DFT results

1. RbVCl$_{3}$ in P6$_{3}$/mmc, No. 194: r²SCAN+U+rVV10 calculated E$_{g}$ (direct) 3.34 eV
2. Ba$_{3}$Hf$_{2}$SnO$_{9}$ in P6$_{3}$/mmc, No. 194: r2SCAN crystal density 7.64 g/cm³, energy relative to competing phases 63 meV atom⁻¹, cohesive energy E$_{c}$ 6.38 eV/atom